DFT results

YNiIn$_2$ (Cmcm, #63) / anisotropic Eliashberg theory in r2SCAN / superconducting transition temperature from anisotropic Eliashberg theory with the r2SCAN functional: 0.0 K